Computed values

## SiC(110) [F-43m]/BeO(11-20) interface
r2SCAN+rVV10 results
ideal work of separation: 0.75 J/m²
shortest nearest-neighbor distance across the interface: 1.68 angstrom
interface dipole barrier: 1.43 eV

## Ag2AsBaGe [I4mm, #107]
r²SCAN results
remark: metallic, and in good metals electrons carry most of the heat
K/G: 1.86
longitudinal speed of sound: 3.83 km/s
transverse acoustic velocity: 2.14 km/s
average sound velocity: 2.38 km/s
Debye temperature T_D: 248 K
minimum lattice thermal conductivity: 0.55 W/m-K

## BaPtS6 [P-1, #2]
GGA-PBEsol results
lowest zone-center optical phonon frequency (negative if imaginary): 36.80 cm-1

## CdZnSeS [P3m1]
r2SCAN + SOC results
remark: The undoped crystal's own electrons and holes change the coefficient by 10 μV/K or more up to 10¹⁸ per cm³ at 900 K, and the second set's often at heavier doping and lower temperature too. Those values hang on the gap, and on giving electrons and holes the same relaxation time. r2SCAN usually makes a gap too narrow. HSE06 gives these bands a gap of 1.53 eV
intrinsic S_aa(600 K): -508 uV/K
intrinsic S_aa(900 K): -356 uV/K
intrinsic S_cc(600 K): -884 uV/K
intrinsic S_cc(900 K): -614 uV/K

## PdYZn [P-62m, #189]
r²SCAN results
orbital-resolved DOS at E_F for Y 4d (eV⁻¹ per Y atom): 1.20
orbital-resolved DOS at E_F for Pd 4d (eV⁻¹ per Pd atom): 0.16
orbital-resolved DOS at E_F for Zn 3d (eV⁻¹ per Zn atom): 0.008

## Sn3Zr5 [P63/mcm, #193]
r²SCAN results
elastic constant C11: 201 GPa
elastic constant C12: 101 GPa
elastic constant C13: 45.7 GPa
elastic constant C33: 213 GPa
elastic constant C44: 54.4 GPa

## HfSc8Zr2 [C2/m, #12]
r²SCAN results
remark: metallic, and in good metals electrons carry most of the heat
K/G: 2.02
longitudinal speed of sound: 4.66 km/s
transverse acoustic velocity: 2.55 km/s
average sound velocity: 2.84 km/s
Debye temperature T_D: 292 K
minimum lattice thermal conductivity: 0.65 W/m-K

## In4Bi5 [C2/m]
r2SCAN+rVV10 results
real part ε_1 of the complex permittivity for 633 nm light: -35
imaginary dielectric function ε_2(633 nm): 13

## hexagonal BN(0001)/SrMg2Bi2(10-11)
r2SCAN+rVV10 with HSE06 band edges results
hole barrier from BN into SrMg2Bi2: -3.87 eV
electron barrier from SrMg2Bi2 into BN: 1.09 eV

## AgBaF5(001) slab [P-1, #2], 7.6 Å thick film
r2SCAN+D3(BJ)-ATM results
remark: doubtful: it includes the strain energy of another functional's geometry
specific surface energy: 0.29 J/m²

## Al2Ga4InN7 [R3m, #160]
r²SCAN results
mass density: 5.529 g/cm3
average nearest-neighbour interatomic distance: 1.935 angstrom
length of lattice vector a: 3.203 angstrom
unit-cell edge length c: 55.33 angstrom
⟨d⟩ from the N site to its 4 NNs: 1.968 angstrom

## MgAl2S4 on MoSi2N4
r2SCAN+rVV10 results
binding energy per unit area: 16.3 meV/Å²
interlayer distance: 3.37 angstrom

## C7H3AgN2O6(001) slab [P21/c, #14], outermost layer O, subsurface Ag
r2SCAN+rVV10 results
displacement of surface oxygen atoms away from the middle of the slab: -0.02 angstrom

## HfSn2S4Se2 [P-3m1]
r2SCAN+D3(BJ) results
formation energy from the elements: -0.96 eV/atom

## CoHPSr [P4/nmm, #129]
r²SCAN results
Fermi-level density of states: 0.24 per eV per atom

## CuS4ScZr [Imma, #74]
r²SCAN results
rms atomic displacement of copper per Cartesian direction at 298 K: 0.106 angstrom
rms atomic displacement of scandium per Cartesian direction at 298 K: 0.089 angstrom
rms atomic displacement of zirconium per Cartesian direction at 298 K: 0.088 angstrom
rms atomic displacement of sulfur per Cartesian direction at 298 K: 0.086 angstrom